crystal; symmetry; case; theory; median MFP of heat-carrying phonons [nm]; median v_g of heat-carrying phonons [km s⁻¹]; median relaxation time of heat-carrying phonons [ps]
Ta2CoMg2O8; C2/c, #15; 300 K; r²SCAN+U; 37; 2.7; 13
ZnGeN2; P21/c; at 300 K; DFT (r2SCAN); 370; 3.5; 86
MnCa5P4; Cm, #8; 300 K; DFT (r2SCAN); 21; 3.1; 5.6
MnZnP2O7; P21/c, #14; 600 K; r²SCAN+U; 10; 3.3; 2.8
double perovskite OsYBa2O6; -; 600 K; DFT (r2SCAN); 6.5; 2.9; 3.3
BaCaAg2P2; P-3m1; at 300 K; DFT (r2SCAN); 15; 1.9; 7.5
Ba3BO3P; P63/mmc, #194; 300 K; DFT (r2SCAN); 32; 2.1; 10
beta-TeO3; -; 600 K; DFT (r2SCAN); 42; 4.9; 9.1
SbSiTe3; R-3, #148; 600 K; r²SCAN+rVV10; 17; 1.6; 10
TiAlN2; P4/mmm, #123; 300 K; DFT (r2SCAN); 42; 5.8; 7.2
Ba6SeS5; C2/m, #12; 300 K; r²SCAN+rVV10; 85; 2.0; 38
TiRhMnS4; Cm, #8; 300 K; DFT (r2SCAN); 15; 2.8; 5.0
ordered Mg0.5Zn0.5S; Pmc21, #26; 600 K; DFT (r2SCAN); 55; 2.7; 19
Ba2PtZrO6; Fm-3m; at 600 K; DFT (r2SCAN); 20; 3.1; 5.3
RhMnTeO6; P-31c, #163; 600 K; r²SCAN+U; 17; 3.1; 4.4
GeSi2As4; I-42m; at 300 K; DFT (r2SCAN); 90; 2.3; 38
Nb3LiO8; C2/c, #15; 300 K; DFT (r2SCAN); 17; 3.0; 4.7
GaGeMoO6; P42nm, #102; 300 K; r²SCAN+U; 53; 4.1; 9.9
Mg2MnO4; Cmmm; at 300 K; r²SCAN+U; 29; 4.7; 6.5
FeB2; Pnma, #62; 600 K; DFT (r2SCAN); 27; 5.9; 4.2
1T-PtS2; P-3m1, #164; 600 K; r²SCAN+rVV10; 84; 3.1; 20
Tl6TeO12; R-3, #148; 300 K; DFT (r2SCAN); 50; 2.0; 16
Sr3B2S6; C2/c, #15; 300 K; DFT (r2SCAN); 17; 2.5; 6.5
TiP2S6; Fdd2, #43; 300 K; DFT (r2SCAN); 33; 2.2; 16
ordered Mg0.5Cd0.25Zn0.25Se; I-42m, #121; 300 K; r²SCAN+rVV10; 110; 2.1; 52
Ba2ZnN2; I4/mmm; at 300 K; DFT (r2SCAN); 8.0; 2.2; 4.1
NiRuSbO6; P-31c; at 300 K; r²SCAN+U; 57; 3.3; 14
VSbO4; I41md, #109; 600 K; DFT (r2SCAN); 39; 4.1; 8.4
NiCaSi2O6 clinopyroxene; -; 300 K; r²SCAN+U; 27; 3.8; 6.1
Al4HfC4; P-3m1, #164; 300 K; DFT (r2SCAN); 30; 3.4; 11
IrNbS4; Pmn21, #31; 600 K; r²SCAN+rVV10; 32; 2.8; 11
KNdS2O8; P-1, #2; 300 K; DFT (r2SCAN); 5.8; 2.3; 2.2